compound, symmetry, theory, remark, result, experiment
a-(La0.84Al0.16)2O3, -, r2SCAN+rVV10, a learned potential made the glass, ρ 5.833 g/cm³; Young's modulus E 81.788 GPa; average cation coordination 6.058; average bond distance 2.390 Å; energy of formation -3.602 eV/atom, -
hexagonal YNi2Ge, P63/mmc, r2SCAN, -, mass density 7.137 g/cm³; average distance from each atom to its closest neighbor 2.503 Å; a-axis lattice constant 4.052 Å; Ge-site bond length averaged over the 6 nearest neighbours 2.399 Å, -
rhombohedral NaAg3ZrSe3S, R3m, HSE06, -, mass density 4.702 g/cm³; average distance from each atom to its closest neighbor 2.569 Å; a-axis lattice constant 8.851 Å; unit cell dimension c 11.04 Å; average distance d_avg from Se to the 5 nearest atoms 2.720 Å; average distance d_avg from S to the 5 nearest atoms 2.608 Å, -
monoclinic Rb2SiOSe2, C2/m, r2SCAN+rVV10, elastically unstable, mass density 3.51 g/cm³, -
tetragonal Zr4WMn5, P4/mmm, PBEsol, -, mass density 9.128 g/cm³; average distance from each atom to its closest neighbor 2.666 Å; a-axis lattice constant 3.089 Å; unit cell dimension c 15.70 Å; Zr-site bond length averaged over the 8 nearest neighbours 2.715 Å, -
tetragonal HgPt5Pd2, I4/mmm, r2SCAN, -, mass density 18.36 g/cm³; average distance from each atom to its closest neighbor 2.765 Å; a-axis lattice constant 3.973 Å; unit cell dimension c 15.91 Å; Hg-site bond length averaged over the 12 nearest neighbours 2.835 Å, -
hexagonal Ti5Sb, P-62m, r2SCAN, -, mass density 5.64 g/cm³; energy above the lowest-energy combination of other phases 92 meV atom⁻¹; cohesive energy per atom 4.53 eV/atom; total density of states (TDOS) at E_F 1.00 per eV per atom, -
monoclinic Sr3Mo2Al3, Pm, r2SCAN, -, mass density 3.68 g/cm³; energy above the lowest-energy combination of other phases 72 meV atom⁻¹; cohesive energy per atom 3.59 eV/atom; total density of states (TDOS) at E_F 0.64 per eV per atom, -
hexagonal CsCdAs, P63/mmc, r2SCAN+rVV10, -, mass density 5.17 g/cm³; energy above the lowest-energy combination of other phases 42 meV atom⁻¹; cohesive energy per atom 2.25 eV/atom, -
Ag11Au5Te8, C2, r2SCAN+rVV10, -, mass density 9.46 g/cm³; energy above the lowest-energy combination of other phases 21 meV atom⁻¹; cohesive energy per atom 3.14 eV/atom, -
"amorphous tin-germanium-selenium (14 at.% Sn, 17 at.% Ge and 69 at.% Se)", -, r2SCAN+rVV10, a learned potential made the glass, ρ 4.52 g/cm³, -
triclinic In2TeSe5, P-1, r2SCAN+rVV10, -, mass density 5.46 g/cm³; energy above the lowest-energy combination of other phases 25 meV atom⁻¹; cohesive energy per atom 3.07 eV/atom, -
rhombohedral AlSnSbTe, R3m, r2SCAN+rVV10, -, mass density 4.87 g/cm³; energy above the lowest-energy combination of other phases 90 meV atom⁻¹; cohesive energy per atom 3.30 eV/atom, -
orthorhombic IrPd2Ga2, Cmmm, r2SCAN, elastically unstable, mass density 12.3 g/cm³, -
orthorhombic Ba2CdSe3, Pnma, r2SCAN+rVV10, -, mass density 5.56 g/cm³; energy above the lowest-energy combination of other phases -30 meV atom⁻¹; cohesive energy per atom 4.18 eV/atom, -
monoclinic Ca2PbBiMn5AlO16, Pm, r2SCAN+U+rVV10, -, mass density 5.62 g/cm³; energy above the lowest-energy combination of other phases 20 meV atom⁻¹, -
monoclinic GaAlTe3, Cc, r2SCAN+rVV10, -, mass density 5.07 g/cm³; energy above the lowest-energy combination of other phases 2 meV atom⁻¹; cohesive energy per atom 3.31 eV/atom, -
rhombohedral Au6Ga, R-3, r2SCAN, elastically unstable, mass density 17 g/cm³, -
amorphous Si-doped La2O3 (12 cation % Si), -, r2SCAN+rVV10, a learned potential made the glass, ρ 5.96 g/cm³, -
trigonal Bi4Te5, P-3m1, r2SCAN+rVV10, -, mass density 7.77 g/cm³; energy above the lowest-energy combination of other phases -1 meV atom⁻¹; cohesive energy per atom 2.77 eV/atom; total density of states (TDOS) at E_F 0.01 per eV per atom, -
rhombohedral Sc3In3BN7, R3m, r2SCAN, -, mass density 6.281 g/cm³; average distance from each atom to its closest neighbor 2.208 Å; a-axis lattice constant 3.159 Å; unit cell dimension c 53.98 Å; B-site bond length averaged over the 6 nearest neighbours 2.055 Å, -
"amorphous germanium-tellurium-selenium (31 at.% Ge, 56 at.% Te and 13 at.% Se)", -, r2SCAN+rVV10, a learned potential made the glass, ρ 5.25 g/cm³, -
orthorhombic V2C, -, r2SCAN, -, mass density 5.84 g/cm³; cohesive energy per atom 6.22 eV/atom; total density of states (TDOS) at E_F 0.461 per eV per atom, V2C (phase not stated): density 5.665 g/cm³ (X-ray)
orthorhombic TaMnAl, Imma, r2SCAN, -, mass density 9.74 g/cm³; energy above the lowest-energy combination of other phases -23 meV atom⁻¹; cohesive energy per atom 5.22 eV/atom; total density of states (TDOS) at E_F 0.24 per eV per atom, -
tetragonal MgCeSn, I4/mmm, PBEsol, -, mass density 5.964 g/cm³; average distance from each atom to its closest neighbor 3.110 Å; a-axis lattice constant 4.426 Å; unit cell dimension c 16.10 Å; Ce-site bond length averaged over the 9 nearest neighbours 3.323 Å, -
amorphous Si62B38 oxide, -, r2SCAN+rVV10, a learned potential made the glass, ρ 2.091 g/cm³; Young's modulus E 46.170 GPa; average cation coordination 3.614; average bond distance 1.539 Å; energy of formation -2.817 eV/atom, -
orthorhombic AgUO2(BO3), Pbcm, r2SCAN, -, mass density 6.72 g/cm³; energy above the lowest-energy combination of other phases -30 meV atom⁻¹; cohesive energy per atom 6.08 eV/atom, -
NbMoSn2, P21, r2SCAN, -, mass density 9.16 g/cm³; energy above the lowest-energy combination of other phases 174 meV atom⁻¹; cohesive energy per atom 4.57 eV/atom; total density of states (TDOS) at E_F 0.54 per eV per atom, -
Ba5Sb2Te, Cmcm, r2SCAN+rVV10, -, mass density 5.25 g/cm³; energy above the lowest-energy combination of other phases 56 meV atom⁻¹; cohesive energy per atom 3.73 eV/atom; total density of states (TDOS) at E_F 0.67 per eV per atom, -
hexagonal Ba2SrH6, P-62m, r2SCAN, -, mass density 4.02 g/cm³; energy above the lowest-energy combination of other phases 5 meV atom⁻¹; cohesive energy per atom 2.85 eV/atom, -
Ba2Ca3Mg2, Cmmm, r2SCAN+rVV10, -, mass density 2.50 g/cm³; energy above the lowest-energy combination of other phases 42 meV atom⁻¹; cohesive energy per atom 2.12 eV/atom; total density of states (TDOS) at E_F 1.11 per eV per atom, -
Th2PbC2, C2/c, r2SCAN, -, mass density 10.27 g/cm³; cohesive energy per atom 6.46 eV/atom; total density of states (TDOS) at E_F 0.422 per eV per atom, -